- Sr3Ni2In3 (space group C2/m, no. 12): r²SCAN elastic shear modulus 20.3 GPa, Young modulus 51.8 GPa, Poisson ratio 0.28, crystal density 5.54 g/cm3, B 37.9 GPa, universal elastic anisotropy index 2.1
- Cs3CaGe2Br9 (space group P-3m1, no. 164): r2SCAN+rVV10 energy separation ΔE to the next valence band 1.28 eV